Computed values

| Formula | Space group | System | Theory | Result |
|---|---|---|---|---|
| Heusler Co2MnSi(1 1 1) | - | Mn termination above Co and, on the other side, Co termination above Si | r2SCAN | average surface energy of the two slab faces 2.81 J/m2; average isotropic surface stress (positive = tensile) 3.1 N/m |
| niobium chromium nitride Nb3Cr3N | Fd-3m | (1 1 0) facet, a half layer of Cr termination above 2 Nb and, on the other side, a half layer of Cr termination above Nb2Cr3N | r2SCAN | average surface energy of the two slab faces 2.57 J/m2; average isotropic surface stress (positive = tensile) 0.6 N/m |
| ZrFe6P4 | P-6m2 | (0001) surface, ending in Fe3P3 over ZrFe3P and, on the other side, ending in ZrFe3P over Fe3P3 | r2SCAN | average surface energy of the two slab faces 2.27 J/m2; average isotropic surface stress (positive = tensile) -1.2 N/m |
| intermetallic BaNiSn3(0 0 1) | I4mm | a half layer of Ba termination above Sn and, on the other side, a half layer of Ba termination above Ni | r2SCAN | average surface energy of the two slab faces 0.84 J/m2; average isotropic surface stress (positive = tensile) 0.1 N/m |
| intermetallic LaPd6Ga4(10-10) | P-6m2 | a half layer of La termination above 2 Pd and, on the other side, a half layer of La termination above Pd | r2SCAN | average surface energy of the two slab faces 1.43 J/m2; average isotropic surface stress (positive = tensile) 1.5 N/m |
| silver indium aluminum selenide AgInAl4Se8 | C2 | (0 0 1) facet, AgAlSe2 termination above AlSe and, on the other side, AlSe termination above Se | r2SCAN+rVV10 | average surface energy of the two slab faces 0.62 J/m2; E_SS − E_V (filled surface states) 0.29 eV; average isotropic surface stress (positive = tensile) 0.3 N/m |
| W2FeB2 | P4/mbm | (100) surface, ending in Fe over B and, on the other side, ending in B over W | r2SCAN | average surface energy of the two slab faces 3.31 J/m2; average isotropic surface stress (positive = tensile) 3.2 N/m |
| intermetallic HfIrSn(0001) | P-62m | Hf3Ir termination above Ir2Sn3 and, on the other side, Ir2Sn3 termination above Hf3Ir | r2SCAN | average surface energy of the two slab faces 1.83 J/m2; average isotropic surface stress (positive = tensile) 0.5 N/m |
| strontium vanadium oxide SrV6O11 | P63/mmc | (10-11) facet, a half layer of O termination above V and, on the other side, a half layer of O termination above V and VO4 | r2SCAN | average surface energy of the two slab faces 1.36 J/m2; average isotropic surface stress (positive = tensile) 0.4 N/m |
| SrNi2Rh3 | P6/mmm | (10-11) surface, ending in half a plane of Ni over Rh and, on the other side, ending in half a plane of Ni over SrRh2 | r2SCAN | average surface energy of the two slab faces 1.83 J/m2; average isotropic surface stress (positive = tensile) 1.3 N/m |
| vanadium nickel phosphide VNi4P16 | C2/c | (0 0 1) facet, V termination above P and, on the other side, P termination above P and P | r2SCAN | average surface energy of the two slab faces 1.11 J/m2; average isotropic surface stress (positive = tensile) 0.7 N/m |
| calcium iron titanium oxide CaFeTi2O6 | P42/nmc | (1 0 0) facet, Ca2Fe2O4 termination above 3 O and, on the other side, 3 O termination above O | r2SCAN+U | average surface energy of the two slab faces 1.26 J/m2; average isotropic surface stress (positive = tensile) 0.8 N/m |
| wurtzite InN(0001) | - | N termination above In and, on the other side, In termination above N | r2SCAN | average surface energy of the two slab faces 2.13 J/m2; average isotropic surface stress (positive = tensile) -1.4 N/m |
| Y5Ni2Bi | I4/mcm | (110) surface, ending in half a plane of Y over Y2Bi2 and, on the other side, ending in half a plane of Y over Ni | r2SCAN | average surface energy of the two slab faces 1.09 J/m2; average isotropic surface stress (positive = tensile) 1.0 N/m |
| ordered Mg0.5Hg0.5Se(01-18) | R3m | MgHgSe2 termination above MgHgSe2 | r2SCAN+rVV10 | average surface energy of the two slab faces 0.45 J/m2; average isotropic surface stress (positive = tensile) 0.3 N/m |
| lanthanum germanide La4Ge3 | I-43d | (1 0 0) facet, Ge termination above 2 La and, on the other side, 2 La termination above 2 Ge | r2SCAN | average surface energy of the two slab faces 1.04 J/m2; average isotropic surface stress (positive = tensile) 0.6 N/m |